Simulation summary

* RbNaHfF<sub>6</sub> (P-31c): r2SCAN shifted to the HSE06 gap refractive index at 589 nm (across c) 1.39, refractive index at 589 nm (along c) 1.38
* V<sub>2</sub>CoRhGe<sub>2</sub> (Pm): r2SCAN shifted to the HSE06 gap refractive index at 589 nm (along b) 7.39, refractive index at 589 nm (at 12° from a) 7.49, refractive index at 589 nm (at 22° from c) 7.86